crystal	space group	method	number of electrons in occupied 4d states per Pd atom	occupied Pd 4d band centre relative to the VBM [eV]	number of electrons in occupied 1s states per H atom	occupied H 1s band centre relative to the VBM [eV]	number of electrons in occupied 5p states per I atom	occupied I 5p band centre relative to the VBM [eV]
PdH2I8	P-1, no. 2	r2SCAN+rVV10	9.1	-2.04	0.7	-4.84	5.0	-1.98